Computed values

* orthorhombic Al2 Eu1 Pt1 [Cmcm, orthorhombic]: HSEsol V/N 20.9 Å³ per atom